DFT results

r2SCAN+DMFT at 600 K with a fixed double counting, paramagnetic, with an assumed rate for phonons predicts that Mn5Ni (Amm2) has a dc resistivity ρ at T = 600 K (DMFT) of 130 μΩ cm and a Seebeck coefficient S of the paramagnetic phase at T = 600 K from DMFT of -1 μV K⁻¹.